Calculated properties

| Formula | Space group | Case | Functional | Result |
|---|---|---|---|---|
| CdSe₅Zn₄ | I4̄m2, No. 119 | Zn-on-Cd antisite defect (ZnCd), optimal growth conditions for forming the defect | r2SCAN with HSE06 band edges | ΔH_f (E_F = E_VBM + E_g/2) -0.03 eV |
| Co₂Si(001)/LaN(100) interface | - | - | r2SCAN+rVV10 | smallest cross-interface atomic separation 1.78 angstrom; interface dipole 2.38 eV |
| F₅O₂Y₃ | Pnma, No. 62 | - | HSE06 | calculated band-gap energy 7.5 eV |
| C₅H₄Br₂CuN | P2₁/c, No. 14 | - | r2SCAN+rVV10 | formation energy per atom 0.0 eV/atom |